Simulation summary

* rubidium sodium phosphide (RbNa₂P) (R3m): PET-MAD-S 1.6 (machine-learned potential) volume of the unit cell (hexagonal axes, Z = 3) 393.1 Å³
* Hg₄SiO₄ (I4₁/a): r2SCAN+rVV10 unit-cell volume (Z = 4) 621.0 Å³
* ordered Mo₀.₅W₀.₅B₄ (C2/m): PET-MAD-S 1.6 (machine-learned potential) conventional cell volume (20 atoms) 168.5 Å³
* C₈H₈O₂Te₂ (P-1): HSE06+D3 volume of the unit cell 247.9 Å³, number of atoms in the cell 20, volume per atom 12.40 Å³
* Rb3NaTh2Te6 (C2/m): r2SCAN+rVV10 volume of the conventional unit cell 944.9 Å³, number of atoms in the cell 24, volume per atom 39.37 Å³
* scandium indium aluminum nitride (ScInAlN₃) (P-3m1): PBEsol cell volume V 128.0 Å³, number of formula units Z 2
* Al₄BAs₅ (R3m): rev-vdW-DF2 unit cell volume (hexagonal axes) 650.5 Å³, number of atoms in the cell 30
* samarium indium sulfide (SmInS₃) (Pnma): HSE06+D3 conventional cell volume 429.6 Å³, number of formula units Z 4, volume per atom 21.48 Å³
* MgSi₂O₅ (Pbcn): PBE0 unit cell volume 354.9 Å³, number of formula units Z 4
* SrGaB2S2O4 (P-1): SevenNet-0 (machine-learned potential) (remark: doubtful: it relaxed to a cell whose proportions differ from the given one's by over 8%) cell volume (10 atoms) 145.1 Å³
* strontium zirconium hafnium sulfide (Sr₂ZrHfS₆) (P-3m1): PBE cell volume V 250.2 Å³, number of atoms in the cell 10
* HfSn3C4 (P-43m): PET-OMAD-S (machine-learned potential) cell volume V 128.1 Å³, number of atoms in the cell 8
* magnesium tetraphosphide (P2₁/c): PET-OMAD-S (machine-learned potential) unit cell volume 192.8 Å³, number of formula units Z 2, volume per atom 19.28 Å³
* scheelite-type sodium cerium molybdate (I-4): r2SCAN+U cell volume V 325.4 Å³, number of formula units Z 2, volume per atom 13.56 Å³
* tantalum niobium nitride (TaNbN) (P4/nmm): MACE-MPA-0 (machine-learned potential) unit cell volume (Z = 2) 78.96 Å³, volume per atom 13.16 Å³
* cadmium telluride (R3m): vdW-DF-cx unit cell volume (hexagonal axes) 830.7 Å³, number of formula units Z 12
* indium aluminum antimonide (In₂AlSb₃) (P3m1): SG4 unit-cell volume (Z = 2) 391.1 Å³
* strontium zinc oxide (Sr₄ZnO₅) (Pnma): r2SCAN cell volume V (40 atoms) 654.4 Å³
* barium zirconium sulfide (Cmmm): r2SCAN conventional cell volume (Z = 4) 511.4 Å³, volume per atom 25.57 Å³
* Cs4N6BrCl (Cmmm): PET-MAD-S 1.6 (machine-learned potential) unit cell volume 647.3 Å³, number of formula units Z 2, volume per atom 26.97 Å³
* wurtzite MgTe (P63mc): PBEsol (remark: doubtful) unit cell volume 133.3 Å³, number of atoms in the cell 4
* tungsten molybdenum oxide (WMoO₅) (I4mm): PBEsol volume of the conventional unit cell (Z = 2) 246.6 Å³
* K₂Na₂OICl (I4mm): MACE-MPA-0 (machine-learned potential) unit cell volume 411.6 Å³, number of atoms in the cell 14
* silver indium selenide (AgIn₃Se₅) (P1): r2SCAN+rVV10 conventional cell volume (9 atoms) 251.5 Å³, volume per atom 27.94 Å³